{"formula": "ordered Cd0.5Zn0.5S", "sg": "Pmc2_1, No. 26", "case": "electrons in the conduction band", "xc": "HSE06 + spin-orbit coupling", "highest power factor over relaxation time (300 K) [×10¹⁰ W/(m K² s)]": 1.8, "highest power factor over relaxation time (600 K) [×10¹⁰ W/(m K² s)]": 4.8, "highest power factor over relaxation time (900 K) [×10¹⁰ W/(m K² s)]": 8.7}